Calculated properties

Ba$_{2}$Ca$_{2}$ZnCdS$_{6}$ (Amm2); mBEEF; hole mass (harmonic mean over directions): 0.856 m_e
monolayer PtSe2 on Ti(10-11); r2SCAN+rVV10 with HSE06 band edges (remark: the sheet didn't stay whole; this method failed a lab check: a barrier's change between two contacts, against spectra); electron barrier: 1.673 eV; hole barrier: 0.068 eV
LiInSeS (I212121); r2SCAN + SOC; valence split off energy: 0.25 eV; valence spin splitting: 0.00 meV; conduction spin splitting: 0.00 meV
ScPSe3S (P-1); r2SCAN+rVV10; field gradient Vzz (Sc): -1.78 ×10²¹ V/m²; field gradient's asymmetry (Sc): 0.46; quadrupole coupling size (Sc): 9.45 MHz; highest NQR line (Sc): 1.98 MHz; field gradient Vzz (P): -1.45 ×10²¹ V/m²; field gradient's asymmetry (P): 0.24
Li$_{3}$MnO$_{2}$F$_{2}$ (Cmmm); r2SCAN+U; energy above hull: 34 meV/atom; density: 3.48 g/cm³
Mg$_{2}$SnS (R-3m); r²SCAN; width of hyperbolic range: 1.08 eV; mean interband ε2 from 800 to 2500 nm: 1.3
AgCdInS$_{3}$ (Cm), hole carriers; HSE06 + SOC; highest power factor over relaxation time (300 K): 12 ×10¹⁰ W/(m K² s); highest power factor over relaxation time (600 K): 23 ×10¹⁰ W/(m K² s); highest power factor over relaxation time (900 K): 32 ×10¹⁰ W/(m K² s)
Ta$_{2}$PtBe$_{2}$ (P4/mbm); Ziman's formula (on r2SCAN's electron-phonon coupling, with PBEsol's spin-orbit correction); rise of the phonon-limited resistivity with temperature at 300 K in r2SCAN, with any correction for spin-orbit coupling: 0.372 % per K
Mo$_{2}$Ni$_{3}$Pt$_{3}$ (R-3m), 1/1 superlattice; rev-vdW-DF2 (remark: doubtful); net moment: 0.21 μB per atom
TiCoNiGe (F-43m); r²SCAN; absorption of a small sphere in water (400 to 700 nm): 9.1 μm²/μm³; absorption of a small sphere in water (700 to 1350 nm): 5.8 μm²/μm³
Ti$_{2}$PtAu (P4/mmm); r²SCAN; sizes of spin moments (with spin-orbit coupling, Ti): 0.71 μB
BaMn$_{2}$PSb (I4mm); MACE-MPA-0 (machine-learned potential); bulk modulus: 54 GPa
Ca$_{8}$N$_{4}$S (F-43m); r²SCAN (remark: signs depend on the cell's orientation); electrons' part of the Pockels coefficient (r41): 1.66 pm/V
KLi$_{2}$FeO$_{3}$ (Cmcm); r²SCAN; energy of formation: -1.82 eV per atom
Pd$_{2}$GaBi (Pmmn); r²SCAN; unscreened plasma energy of free electrons: 5.87 eV; least unscreened plasma energy over polarisations: 5.03 eV; lowest plasmon: 10.79 eV; plasmonic quality −ε1/ε2 at 633 nm: 0.51; sunlight absorbed by an opaque piece: 34 %; daylight through a 10 nm film: 26 %
K$_{2}$NiO$_{2}$ (101) (I4/mmm), terminated by K over O, from the bulk band edges; HSE06; surface electron affinity: 0.22 eV
TaV$_{2}$Te$_{6}$ (C2/m); r2SCAN+rVV10; net moment: 0.00 μB per atom
In$_{2}$GaAl$_{2}$As$_{5}$ (R3m); r²SCAN; density: 4.830 g/cm³; mean distance to the nearest neighbour: 2.489 Å; lattice constant a: 4.132 Å; lattice constant c: 50.76 Å; mean distance from the As site to its 4 nearest neighbours: 2.535 Å
Ti3Pd4Sn2 (P-3m1); r²SCAN; states at the Fermi level per eV per atom of its element (Ti 3d): 0.81; states at the Fermi level per eV per atom of its element (Pd 4d): 0.21; states at the Fermi level per eV per atom of its element (Sn 5s): 0.014; states at the Fermi level per eV per atom of its element (Sn 5p): 0.19
Ni$_{5}$Al (P-62m); r²SCAN; volume: 10.8 Å³ per atom
Bi$_{4}$SnSe$_{4}$ (C2/m); PET-OMat-S (machine-learned potential); shear modulus (Hill average): 11.24 GPa; Young's modulus (Hill average): 28.64 GPa; Poisson's ratio (Hill average): 0.274; longitudinal speed of sound in a polycrystal: 2.264 km/s; transverse speed of sound in a polycrystal: 1.263 km/s; elastic Debye temperature: 130.2 K
Co$_{2}$VO$_{5}$ (C2/c); r2SCAN+U; largest altermagnetic splitting: 0.39 eV; mean altermagnetic splitting: 0.104 eV; lead of the best altermagnetic order over the best other: 13.7 meV per magnetic atom
tricopper silicide (Pmmn); r²SCAN; plasma frequency: 7.09 eV; rms Fermi velocity: 9.44 ×10⁵ m/s; resistivity times mean free path: 9.52 ×10⁻¹⁶ Ω m²; lowest plasma frequency: 6.37 eV; highest plasma frequency: 7.92 eV; resistivity times mean free path along best axis: 8.17 ×10⁻¹⁶ Ω m²
CdGaSbS (R3m), at 600 K; r2SCAN+rVV10; frequency below which heat is carried (50%): 35 cm-1; frequency below which heat is carried (90%): 78 cm-1
LiSrAlF6 (P21/c); r²SCAN; volume: 11.9 Å³ per atom
Fe$_{4}$Ga$_{11}$Ge (P2/m); r²SCAN; volume: 15.6 Å³ per atom
HfTi$_{5}$Mo$_{2}$Ga$_{4}$ (C2/m), +2.4% (001) biaxial strain; r²SCAN (remark: without LO-TO splitting); top optical phonon: 290 cm⁻¹
Sc$_{4}$IrPd$_{2}$Sn (R-3m), 119Sn Mössbauer resonance; r²SCAN; isomer shift against CaSnO3 or SnO2 (Sn): 1.83 mm/s; quadrupole splitting (Sn): 0.23 mm/s; field gradient Vzz (Sn): -2.81 ×10²¹ V/m²; field gradient's asymmetry (Sn): 0.00
AgZn$_{2}$Al$_{2}$ (R-3m); r²SCAN; resistivity times mean free path along worst axis: 11.6 ×10⁻¹⁶ Ω m²
LaY3Mo4O14 (P-1); r2SCAN+U; hole mass (at 8° from the normal to the ac plane): 1.4 m_e; hole mass (at 13° from the normal to the ab plane): 2.2 m_e; hole mass (at 6° from a): 7.5 m_e
C$_{2}$H$_{7}$GdO$_{8}$S (P-1); r2SCAN+rVV10 and HSE06; highest polar longitudinal frequency: 3601 cm-1
PrBi$_{2}$O$_{4}$I (P4/mmm); r²SCAN; rms displacement at 298 K (Pr, c): 0.094 Å; rms displacement at 298 K (Pr, perpendicular to c): 0.070 Å; rms displacement at 298 K (Bi, c): 0.082 Å; rms displacement at 298 K (Bi, perpendicular to c): 0.080 Å; rms displacement at 298 K (O, c): 0.099 Å; rms displacement at 298 K (O, perpendicular to c): 0.082 Å